Task: estimate the r²SCAN result for FeCoPt2 in P4/mmm.
Answer: mean Bader basin volume (Fe) 9.7 Å³, mean Bader basin volume (Co) 10.3 Å³ and mean Bader basin volume (Pt) 17.3 Å³